Simulation summary

Calculations on Hf6AlGaP [P-6] with MACE-MPA-0 (machine-learned potential) yield a unit-cell volume (9 atoms) of 174.3 Å³. With PBEsol, we obtain for NbZrPb2O6 [Fm-3m] a unit cell volume of 547.6 Å³ and a number of atoms in the cell of 40. With MACE-MPA-0 (machine-learned potential), we obtain for Al2LuYO6 [P-3m1] a volume of the unit cell (Z = 1) of 117.3 Å³. Calculations on HfVCN [P4/mmm] with PBEsol yield a unit-cell volume (Z = 1) of 41.79 Å³. Calculations on Sr2ZnUO6 [P21/c] with r2SCAN yield a volume of the unit cell of 277.0 Å³ and a number of atoms in the cell of 20. With r2SCAN, we obtain for SnNiSrAs [Cmcm] a unit cell volume of 351.0 Å³ and a number of formula units Z of 4. Calculations on ErV2 [P6/mmm] with PBEsol yield a cell volume of 51.18 Å³ and a number of atoms in the cell of 3. With r2SCAN, we obtain for Fe3WB4 [Pm] a unit cell volume of 71.12 Å³, a number of atoms in the cell of 8 and a volume per atom of 8.890 Å³. With r2SCAN, we obtain for TlSe-type In0.5Ga0.5Se a unit-cell volume of 417.4 Å³ and a number of atoms in the cell of 16. Calculations on Ru3Ge [Fm-3m] with r2SCAN yield a cell volume of 225.0 Å³ and a number of atoms in the cell of 16. Calculations on InTa3 [P4/mmm] with r2SCAN yield a conventional cell volume of 74.84 Å³, a number of formula units Z of 1 and a volume per atom of 18.71 Å³. Calculations on CoFeSc2AlO7 [P63mc] with r²SCAN+U yield a unit cell volume of 265.0 Å³ and a number of atoms in the cell of 24. With LDA, we obtain for AlZnHgSc [F-43m] a conventional cell volume of 275.5 Å³ and a number of formula units Z of 4. With LDA, we obtain for Zr2N2O [I4/mmm] a volume of the unit cell of 173.0 Å³ and a number of atoms in the cell of 10. Calculations on Ta3ZrSi4Te4 [I4mm] with r²SCAN+D3(BJ)-ATM+SOC yield a cell volume of 514.7 Å³ and a number of formula units Z of 2. With MACE-MPA-0 (machine-learned potential), we obtain for CuAuS [Cmcm] a conventional cell volume of 230.7 Å³ and a number of formula units Z of 4. With PET-MAD-S 1.6 (machine-learned potential), we obtain for Mo2WAl [P4/mmm] a volume of the conventional unit cell of 61.42 Å³, a number of formula units Z of 1 and a volume per atom of 15.35 Å³. Calculations on Zn3Cd4S6Se [R3m] with SevenNet-l3i5 (machine-learned potential) yield a conventional cell volume (hexagonal axes, 42 atoms) of 1009 Å³. Calculations on In2HgTe4 [Fmm2] with LDA yield a volume of the unit cell of 941.7 Å³ and a number of formula units Z of 4. Calculations on CO2 [P6_222] with PET-OMat-S (machine-learned potential) yield a unit cell volume of 74.51 Å³ and a number of formula units Z of 3. Calculations on MgGeSbAs [I2_12_12_1] with MS2 yield a cell volume V of 443.7 Å³ and a number of atoms in the cell of 16. Calculations on Cs3BP2 [C2/c] with r2SCAN yield a volume of the unit cell (24 atoms) of 897.2 Å³. Calculations on AlRu3Ta4 [P4/mmm] with HSE06 yield a unit cell volume (Z = 1) of 128.8 Å³. With r2SCAN, we obtain for CaMgAlF7 [Imma] a cell volume (Z = 4) of 491.6 Å³. Calculations on Sr6ZrO8 [Fm-3m] with rigid-ion Morse (force field) yield a unit-cell volume of 1063 Å³ and a number of atoms in the cell of 60. Calculations on Y24Al7OsO48 [Cm] with PBE0 yield a cell volume of 2090 Å³ and a number of formula units Z of 2. Calculations on NaCu4S4 [P-3m1] with r2SCAN yield a cell volume (Z = 1) of 150.9 Å³ and a volume per atom of 16.77 Å³. Calculations on Ge3Si2C3 [Fmm2] with vdW-DF2 yield a conventional cell volume (Z = 4) of 476.6 Å³. With r2SCAN, we obtain for AuAgBa [P-6m2] a cell volume V of 86.79 Å³ and a number of atoms in the cell of 3. With r2SCAN, we obtain for Sc3Mg5 [Cmmm] a volume of the unit cell of 368.3 Å³ and a number of atoms in the cell of 16. With r2SCAN, we obtain for BiReO7Te [P2_1] a conventional cell volume of 335.4 Å³ and a number of atoms in the cell of 20. With r²SCAN+U+rVV10, we obtain for MnFr4Cl6 [I4/mmm] a unit cell volume (22 atoms) of 810.3 Å³.